DFT results

At the r²SCAN with HSE06 band edges level, a Ti substitutional on Nb in triclinic Li8Nb2O9 (space group P-1) (Wyckoff position 2i (0.14, 0.12, 0.86)) (remark: further charges may be stable) shows a zero phonon line (electron capture at charge 0) of 3.85 eV.
At the r²SCAN with HSE06 band edges level, a Cr substitutional on Zr in ordered Hf0.5Zr0.5O2 (space group Cmmm) shows a zero phonon line (electron capture at charge 0) of 3.65 eV, a relaxation energy (electron capture at charge 0) of 0.91 eV, a mean phonon energy (electron capture at charge 0) of 77 meV, a lower bound on the Huang Rhys factor (electron capture at charge 0) of 11.7, a classical barrier to nonradiative capture (electron capture at charge 0) of 2.08 eV and an emission peak if radiative (electron capture at charge 0) of 2.75 eV.